First-principles data

the RPA on a reaction (on r2SCAN's orbitals, with some energies from r2SCAN) run on La3BiO6 (R-3) (remark: from its rivals) finished: V_avg (RPA, vs. Li, lower cutoff 1.5 V) = 1.91 V